First-principles data

crystal & space group & case & theory & force from third-order IFCs as % of that from second-order IFCs at classical thermal displacements & four-phonon share of heat-carrying phonon scattering in per cent & percentage of lattice thermal conductivity from wave-like tunnelling \\
\hline
rhombohedral V₃GaZn₂O₈ & R3̄ & calculated at 600 K & r2SCAN+U & 22 & 8 & 5 \\
orthorhombic Cd₂MgSe₂S & Cmc2₁ & calculated at 300 K & r2SCAN+rVV10 & 23 & 21 & 2 \\